Computed values

r2SCANh run on Si9O4N6 in P21 finished: magnetic moment = 0.00 μB/formula unit
PBE+U run on Cu5Gd4P7 in I-42m, #121 (remark: another spin order may be lower) finished: magnetic moment per formula unit = 28.40 μB